First-principles data

At the r2SCAN+U level, CrCl2 (space group Pnnm) (at 300 K) shows a v_median of heat carriers along the axis of largest κ of 2.6 km s⁻¹ and a median lifetime of phonons carrying heat along the best-conducting direction of 2.2 ps.